Simulation summary

Li4AgNp3Se8 (space group R-3m)
functional: DFT-r2SCAN
minimum lithium–selenium bond distance d_min: 2.82 Å
minimum neptunium–selenium bond distance d_min: 2.86 Å
minimum silver–selenium bond distance d_min: 2.90 Å

CaSrSi₂ (space group Amm2)
functional: DFT-r2SCAN
interband part of Im ε(ω) at a photon energy of 0.5 eV: 11
interband part of Im ε(ω) at a photon energy of 0.75 eV: 8.1
interband part of Im ε(ω) at a photon energy of 1 eV: 9.8
interband part of Im ε(ω) at a photon energy of 1.25 eV: 8.3
interband part of Im ε(ω) at a photon energy of 1.5 eV: 5.7
interband part of Im ε(ω) at a photon energy of 2 eV: 7.7

Ag₄Zr (space group I4/m)
functional: DFT-r2SCAN
lightness (L*): 78
a* coordinate in CIELAB color space: 3
colour coordinate b*: 5
chroma (C*ab): 6

TiPtSr₂O₆ (space group I4/m), valence-band holes
functional: r²SCAN+SOC
remark: The undoped crystal's own electrons and holes change the coefficient by 10 μV/K or more up to 10¹⁸ per cm³ at 900 K, and the second set's often at heavier doping and lower temperature too. Those values hang on the gap, and on giving electrons and holes the same relaxation time. r2SCAN usually makes a gap too narrow. HSE06 gives these bands a gap of 2.48 eV
600 K Seebeck coefficient when doped to 1e+18 carriers per cubic centimeter: 788 uV/K
600 K Seebeck coefficient when doped to 1e+19 carriers per cubic centimeter: 590 uV/K
600 K Seebeck coefficient when doped to 1e+20 carriers per cubic centimeter: 393 uV/K
600 K Seebeck coefficient when doped to 1e+21 carriers per cubic centimeter: 200 uV/K